We ran r²SCAN+rVV10 on monoclinic C<sub>2</sub>H<sub>3</sub>CdCl<sub>2</sub>N<sub>3</sub>S (space group #14) and found that its electric field gradient V<sub>zz</sub> at Cd is -6.14 ×10²¹ V/m², its asymmetry parameter η of the Cd EFG tensor is 0.42, its electric field gradient V<sub>zz</sub> at S is 17.0 ×10²¹ V/m², its asymmetry parameter η of the S EFG tensor is 0.66, its magnitude of C<sub>Q</sub>(S) is 28.6 MHz and its highest S NQR frequency is 15.3 MHz.
We ran DFT (r2SCAN) on YbTcRhSi2 (space group I-4m2) and found that its electric field gradient V<sub>zz</sub> at Si is -2.86 ×10²¹ V/m² and its asymmetry parameter η of the Si EFG tensor is 0.68.
When orthorhombic Ba<sub>2</sub>HfS<sub>4</sub> (space group #62) is calculated with r²SCAN+rVV10, the electric field gradient V<sub>zz</sub> at Hf is -11.8 ×10²¹ V/m², the asymmetry parameter η of the Hf EFG tensor is 0.04, the magnitude of C<sub>Q</sub>(Hf) is 958 MHz and the highest Hf NQR frequency is 205 MHz.
We ran r²SCAN+rVV10 on vacancy-ordered double perovskite rubidium hexaiodotellurate (space group #128) and found that its electric field gradient V<sub>zz</sub> at Rb is 2.15 ×10²¹ V/m², its asymmetry parameter η of the Rb EFG tensor is 0.39, its magnitude of C<sub>Q</sub>(Rb) is 6.93 MHz, its highest Rb NQR frequency is 3.55 MHz, its electric field gradient V<sub>zz</sub> at Te is 3.28 ×10²¹ V/m² and its asymmetry parameter η of the Te EFG tensor is 0.00.
We ran DFT (r2SCAN) on orthorhombic BaAu<sub>3</sub>Ga<sub>2</sub> (space group #63) and found that its electric field gradient V<sub>zz</sub> at Ba is 4.81 ×10²¹ V/m², its asymmetry parameter η of the Ba EFG tensor is 0.37, its magnitude of C<sub>Q</sub>(Ba) is 27.4 MHz, its highest Ba NQR frequency is 14.0 MHz, its electric field gradient V<sub>zz</sub> at Ga is 4.86 ×10²¹ V/m² and its asymmetry parameter η of the Ga EFG tensor is 0.18.
We ran r²SCAN+rVV10 on monoclinic C<sub>10</sub>H<sub>12</sub>N<sub>6</sub>O (space group #15) and found that its electric field gradient V<sub>zz</sub> at O is 23.6 ×10²¹ V/m², its asymmetry parameter η of the O EFG tensor is 0.80, its magnitude of C<sub>Q</sub>(O) is 14.6 MHz and its highest O NQR frequency is 4.00 MHz.
We ran DFT (r2SCAN) on orthorhombic SrYPt<sub>10</sub> (space group #47) and found that its electric field gradient V<sub>zz</sub> at Sr is 6.97 ×10²¹ V/m², its asymmetry parameter η of the Sr EFG tensor is 0.00, its magnitude of C<sub>Q</sub>(Sr) is 51.4 MHz, its highest Sr NQR frequency is 8.57 MHz, its electric field gradient V<sub>zz</sub> at Y is 10.2 ×10²¹ V/m² and its asymmetry parameter η of the Y EFG tensor is 0.09.
When rhombohedral Ag<sub>2</sub>GaBi (space group #166) is calculated with DFT (r2SCAN), the electric field gradient V<sub>zz</sub> at Bi is 36.9 ×10²¹ V/m², the asymmetry parameter η of the Bi EFG tensor is 0.00, the magnitude of C<sub>Q</sub>(Bi) is 376 MHz and the highest Bi NQR frequency is 62.7 MHz.
We ran DFT (r2SCAN) on Hf3RhIrCuAl3 (space group P-6, hexagonal) and found that its electric field gradient V<sub>zz</sub> at Rh is 15.8 ×10²¹ V/m² and its asymmetry parameter η of the Rh EFG tensor is 0.00.
When monoclinic MgPSeS<sub>2</sub> (space group #12) is calculated with r²SCAN+rVV10, the electric field gradient V<sub>zz</sub> at Se is 46.6 ×10²¹ V/m², the asymmetry parameter η of the Se EFG tensor is 0.13, the electric field gradient V<sub>zz</sub> at S is 18.9 ×10²¹ V/m², the asymmetry parameter η of the S EFG tensor is 0.08, the magnitude of C<sub>Q</sub>(S) is 31.6 MHz and the highest S NQR frequency is 15.8 MHz.
We ran DFT (r2SCAN) on tetragonal V<sub>3</sub>FeRu<sub>2</sub> (space group #123) and found that its electric field gradient V<sub>zz</sub> at Fe is 1.00 ×10²¹ V/m², its asymmetry parameter η of the Fe EFG tensor is 0.00, its electric field gradient V<sub>zz</sub> at Ru is 1.14 ×10²¹ V/m², its asymmetry parameter η of the Ru EFG tensor is 0.00, its magnitude of C<sub>Q</sub>(Ru) is 12.7 MHz and its highest Ru NQR frequency is 3.82 MHz.
When monoclinic Rb<sub>2</sub>BaCd<sub>2</sub>Se<sub>4</sub> (space group #12) is calculated with r²SCAN+rVV10, the electric field gradient V<sub>zz</sub> at Rb is 0.43 ×10²¹ V/m², the asymmetry parameter η of the Rb EFG tensor is 0.64, the magnitude of C<sub>Q</sub>(Rb) is 1.38 MHz, the highest Rb NQR frequency is 0.736 MHz, the electric field gradient V<sub>zz</sub> at Ba is 11.3 ×10²¹ V/m² and the asymmetry parameter η of the Ba EFG tensor is 0.12.
We ran DFT (r2SCAN) on monoclinic La<sub>2</sub>NiSn<sub>2</sub> (space group #12) and found that its electric field gradient V<sub>zz</sub> at Ni is 5.73 ×10²¹ V/m², its asymmetry parameter η of the Ni EFG tensor is 0.08, its magnitude of C<sub>Q</sub>(Ni) is 22.4 MHz and its highest Ni NQR frequency is 11.2 MHz.
We ran DFT (r2SCAN) on rhombohedral Ba<sub>2</sub>CuZn<sub>6</sub>Ga (space group #166) and found that its electric field gradient V<sub>zz</sub> at Ba is -8.86 ×10²¹ V/m², its asymmetry parameter η of the Ba EFG tensor is 0.00, its magnitude of C<sub>Q</sub>(Ba) is 50.5 MHz, its highest Ba NQR frequency is 25.3 MHz, its electric field gradient V<sub>zz</sub> at Cu is 0.64 ×10²¹ V/m² and its asymmetry parameter η of the Cu EFG tensor is 0.00.
When rhombohedral Tl<sub>3</sub>In<sub>3</sub>GeBr<sub>8</sub> (space group #166) is calculated with r²SCAN+rVV10, the electric field gradient V<sub>zz</sub> at Ge is 0.036 ×10²¹ V/m², the asymmetry parameter η of the Ge EFG tensor is 0.00, the magnitude of C<sub>Q</sub>(Ge) is 0.171 MHz and the highest Ge NQR frequency is 0.028 MHz.
When orthorhombic Y<sub>3</sub>CoZn<sub>2</sub> (space group #62) is calculated with DFT (r2SCAN), the electric field gradient V<sub>zz</sub> at Co is -1.03 ×10²¹ V/m², the asymmetry parameter η of the Co EFG tensor is 0.21, the magnitude of C<sub>Q</sub>(Co) is 10.5 MHz and the highest Co NQR frequency is 2.23 MHz.
When AgTa2F11 (space group Ibam) is calculated with DFT (r2SCAN), the electric field gradient V<sub>zz</sub> at Ag is -2.00 ×10²¹ V/m², the asymmetry parameter η of the Ag EFG tensor is 0.08, the electric field gradient V<sub>zz</sub> at Ta is 46.4 ×10²¹ V/m², the asymmetry parameter η of the Ta EFG tensor is 0.56, the magnitude of C<sub>Q</sub>(Ta) is 3558 MHz and the highest Ta NQR frequency is 737 MHz.
When monoclinic Ga<sub>2</sub>ZrBr<sub>4</sub>Cl<sub>2</sub> (space group #12) is calculated with r²SCAN+rVV10, the electric field gradient V<sub>zz</sub> at Ga is -2.05 ×10²¹ V/m², the asymmetry parameter η of the Ga EFG tensor is 0.98, the magnitude of C<sub>Q</sub>(Ga) is 8.46 MHz, the highest Ga NQR frequency is 4.86 MHz, the electric field gradient V<sub>zz</sub> at Zr is -4.86 ×10²¹ V/m² and the asymmetry parameter η of the Zr EFG tensor is 0.29.
We ran r²SCAN+rVV10 on tetragonal Ba<sub>8</sub>Bi<sub>5</sub>Se (space group #82) and found that its electric field gradient V<sub>zz</sub> at Se is 4.02 ×10²¹ V/m² and its asymmetry parameter η of the Se EFG tensor is 0.00.
We ran r²SCAN+rVV10 on TlAuI6 (space group P-1) and found that its electric field gradient V<sub>zz</sub> at Tl is 10.4 ×10²¹ V/m² and its asymmetry parameter η of the Tl EFG tensor is 0.62.
We ran DFT (r2SCAN) on tetragonal Ru<sub>2</sub>GaB<sub>2</sub> (space group #139) and found that its electric field gradient V<sub>zz</sub> at Ru is -7.40 ×10²¹ V/m², its asymmetry parameter η of the Ru EFG tensor is 0.00, its magnitude of C<sub>Q</sub>(Ru) is 82.3 MHz, its highest Ru NQR frequency is 24.7 MHz, its electric field gradient V<sub>zz</sub> at Ga is 0.28 ×10²¹ V/m² and its asymmetry parameter η of the Ga EFG tensor is 0.00.
When CsEuMgTe3 (space group Cmcm) is calculated with r²SCAN+rVV10, the electric field gradient V<sub>zz</sub> at Cs is 2.21 ×10²¹ V/m², the asymmetry parameter η of the Cs EFG tensor is 0.10, the magnitude of C<sub>Q</sub>(Cs) is 0.183 MHz, the highest Cs NQR frequency is 0.039 MHz, the electric field gradient V<sub>zz</sub> at Eu is 1.93 ×10²¹ V/m² and the asymmetry parameter η of the Eu EFG tensor is 0.89.
We ran DFT (r2SCAN) on MgIr2O6 (space group P42/mnm) and found that its electric field gradient V<sub>zz</sub> at Mg is 1.00 ×10²¹ V/m², its asymmetry parameter η of the Mg EFG tensor is 0.09, its magnitude of C<sub>Q</sub>(Mg) is 4.79 MHz and its highest Mg NQR frequency is 1.43 MHz.
When monoclinic PdAu<sub>3</sub>Zn<sub>2</sub> (space group #12) is calculated with DFT (r2SCAN), the electric field gradient V<sub>zz</sub> at Pd is 3.98 ×10²¹ V/m², the asymmetry parameter η of the Pd EFG tensor is 0.67, the magnitude of C<sub>Q</sub>(Pd) is 63.5 MHz and the highest Pd NQR frequency is 17.7 MHz.
We ran DFT (r2SCAN) on YAgGa (space group Imm2) and found that its electric field gradient V<sub>zz</sub> at Ag is 13.9 ×10²¹ V/m², its asymmetry parameter η of the Ag EFG tensor is 0.09, its electric field gradient V<sub>zz</sub> at Ga is 5.56 ×10²¹ V/m², its asymmetry parameter η of the Ga EFG tensor is 0.06, its magnitude of C<sub>Q</sub>(Ga) is 23.0 MHz and its highest Ga NQR frequency is 11.5 MHz.
When ZrRhGe (space group Pnma) is calculated with DFT (r2SCAN), the electric field gradient V<sub>zz</sub> at Zr is -3.93 ×10²¹ V/m², the asymmetry parameter η of the Zr EFG tensor is 0.02, the magnitude of C<sub>Q</sub>(Zr) is 16.7 MHz, the highest Zr NQR frequency is 5.02 MHz, the electric field gradient V<sub>zz</sub> at Rh is -3.24 ×10²¹ V/m² and the asymmetry parameter η of the Rh EFG tensor is 0.77.
When monoclinic Ca<sub>3</sub>Al<sub>2</sub>Ge<sub>4</sub> (space group #12) is calculated with DFT (r2SCAN), the electric field gradient V<sub>zz</sub> at Al is 1.51 ×10²¹ V/m², the asymmetry parameter η of the Al EFG tensor is 0.62, the magnitude of C<sub>Q</sub>(Al) is 5.35 MHz and the highest Al NQR frequency is 1.51 MHz.
When orthorhombic Y<sub>2</sub>NiSn<sub>4</sub> (space group #38) is calculated with DFT (r2SCAN), the electric field gradient V<sub>zz</sub> at Ni is -1.22 ×10²¹ V/m², the asymmetry parameter η of the Ni EFG tensor is 0.76, the magnitude of C<sub>Q</sub>(Ni) is 4.77 MHz and the highest Ni NQR frequency is 2.60 MHz.
We ran DFT (r2SCAN) on orthorhombic Y<sub>3</sub>RuZn (space group #69) and found that its electric field gradient V<sub>zz</sub> at Ru is -12.1 ×10²¹ V/m², its asymmetry parameter η of the Ru EFG tensor is 0.35, its magnitude of C<sub>Q</sub>(Ru) is 134 MHz, its highest Ru NQR frequency is 39.3 MHz, its electric field gradient V<sub>zz</sub> at Zn is -0.29 ×10²¹ V/m² and its asymmetry parameter η of the Zn EFG tensor is 0.89.
When tetragonal Tl<sub>2</sub>CdSe<sub>4</sub> (space group #82) is calculated with r²SCAN+rVV10, the electric field gradient V<sub>zz</sub> at Cd is -1.45 ×10²¹ V/m², the asymmetry parameter η of the Cd EFG tensor is 0.00, the electric field gradient V<sub>zz</sub> at Se is -18.4 ×10²¹ V/m² and the asymmetry parameter η of the Se EFG tensor is 0.55.
When Li2PdPtH6 (space group R-3) is calculated with DFT (r2SCAN), the electric field gradient V<sub>zz</sub> at Li is 0.00 ×10²¹ V/m², the electric field gradient V<sub>zz</sub> at Pd is 0.00 ×10²¹ V/m², the electric field gradient V<sub>zz</sub> at H is 1.18 ×10²¹ V/m², the asymmetry parameter η of the H EFG tensor is 0.01, the magnitude of C<sub>Q</sub>(H) is 0.082 MHz and the highest H NQR frequency is 0.062 MHz.
We ran DFT (r2SCAN) on trigonal YMgCu<sub>2</sub>Ge<sub>2</sub> (space group #164) and found that its electric field gradient V<sub>zz</sub> at Cu is 3.26 ×10²¹ V/m², its asymmetry parameter η of the Cu EFG tensor is 0.00, its magnitude of C<sub>Q</sub>(Cu) is 17.3 MHz, its highest Cu NQR frequency is 8.67 MHz, its electric field gradient V<sub>zz</sub> at Ge is 7.87 ×10²¹ V/m² and its asymmetry parameter η of the Ge EFG tensor is 0.00.